DFT results

sodium orthoniobate (Na₃NbO₄) (space group I4̄3m) by DFT (r2SCAN) → ρ 3.55 g/cm3, formation energy with respect to competing phases 170 meV per atom, energy of cohesion 4.90 eV/atom [measured: Na3NbO4 (monoclinic, C2/m): density = 3.84 g/cm³]
ScP₂ (space group P2₁/c) by DFT (r2SCAN) → ρ 3.47 g/cm3, formation energy with respect to competing phases 84 meV per atom, energy of cohesion 4.64 eV/atom, total density of states (TDOS) at EF 0.05 per eV per atom